DFT results

At the SevenNet-0 (machine-learned potential) level, IrMoO5 (#38) shows a unit cell volume (Z = 2) of 192.3 Å³.
According to PBEsol, Rh3Ga (#225) has a cell volume V (Z = 4) of 221.3 Å³ and a volume per atom of 13.83 Å³.
At the r2SCANh level, Mg5SeS4 (#82) shows a unit cell volume of 465.8 Å³ and a number of formula units Z of 2.
At the MACE-MPA-0 (machine-learned potential) level, FePdNi4 (C2/m) shows a volume of the unit cell of 143.1 Å³, a number of formula units Z of 2 and a volume per atom of 11.92 Å³.
At the r2SCAN+U level, LiCaWF8 (I-4) shows a volume of the unit cell of 266.4 Å³, a number of formula units Z of 2 and a volume per atom of 12.11 Å³.
According to r2SCAN, FeB (Cmcm) has a volume of the conventional unit cell of 64.48 Å³, a number of atoms in the cell of 8 and a volume per atom of 8.060 Å³.
At the MACE-MPA-0 (machine-learned potential) level, Ga3Al2Sb3Bi2 (#160) shows a unit cell volume (hexagonal axes) of 935.3 Å³, a number of atoms in the cell of 30 and a volume per atom of 31.18 Å³.
At the PBE level, Ba2SnPbO6 (#225) shows a volume of the conventional unit cell (Z = 4) of 619.9 Å³.
According to LDA, RbLiSe (#129) has a unit cell volume of 147.2 Å³ and a number of formula units Z of 2.
At the HSE06 level, Cs2AgCoI5Cl (#8) shows a unit cell volume of 807.5 Å³, a number of atoms in the cell of 20 and a volume per atom of 40.38 Å³.
According to HSE06+D3, Ca3Ti2O7 (Cmc21) has a conventional cell volume (Z = 4) of 552.5 Å³.
According to r2SCAN, TaV7Cr2Mn2 (#107) has a cell volume V of 306.9 Å³ and a number of formula units Z of 2.
According to r2SCAN+rVV10, Ce4O4I3Br (P4mm) has a volume of the unit cell of 293.8 Å³, a number of formula units Z of 1 and a volume per atom of 24.48 Å³.
According to r2SCAN+D4, As2Te2Se (R3m) has a unit cell volume (hexagonal axes, 15 atoms) of 396.8 Å³ and a volume per atom of 26.45 Å³.
According to SevenNet-l3i5 (machine-learned potential), Cs2Al2P2S (C2/m) has a conventional cell volume of 407.7 Å³ and a number of atoms in the cell of 14.
At the TPSSh level, Pb2CdSSe2 (P-3m1) shows a conventional cell volume (6 atoms) of 157.9 Å³.
At the MACE-MPA-0 (machine-learned potential) level, Cd7SSe4Te2 (#166) shows a cell volume V (hexagonal axes) of 1037 Å³, a number of atoms in the cell of 42 and a volume per atom of 24.69 Å³.
According to r2SCAN, Si4C2ON2 (#62) has a volume of the conventional unit cell of 401.8 Å³, a number of formula units Z of 4 and a volume per atom of 11.16 Å³.
At the r2SCAN level, MgCd3Te4 (#115) shows a unit cell volume of 279.0 Å³ and a number of atoms in the cell of 8.
According to r2SCAN+rVV10, ZrTiCu (I4mm) has a cell volume (6 atoms) of 102.2 Å³.
According to r2SCAN+rVV10, GaZrTe (#129) has a unit cell volume of 130.3 Å³, a number of formula units Z of 2 and a volume per atom of 21.72 Å³.
At the PW91 level, low quartz (SiO2) shows a conventional cell volume of 115.1 Å³ and a number of formula units Z of 3.
At the PET-OMat-S (machine-learned potential) level, GaAlSTe2 (#9) shows a unit cell volume (20 atoms) of 604.8 Å³.
At the CHGNet 0.3.0 (machine-learned potential) level, MnZrF6 (#148) shows a conventional cell volume (hexagonal axes) of 433.8 Å³ and a number of atoms in the cell of 24.